{"compound": "monoclinic V6O13 (vanadium oxide)", "space_group": "Cm", "method": "r2SCAN meta-GGA", "Curie point T_c [K]": 209, "mean-field transition temperature T_MF [K]": 615, "Curie–Weiss temperature [K]": 396}
{"compound": "monoclinic Sr2InMoO6 (strontium indium molybdenum oxide)", "space_group": "P2_1/c", "method": "r2SCAN+U", "Curie point T_c [K]": 8.7, "mean-field transition temperature T_MF [K]": 11, "Curie–Weiss temperature [K]": 11, "magnon bandwidth [meV]": 11, "spin-wave stiffness constant D [meV Å²]": 30, "A_exch [pJ/m]": 0.09}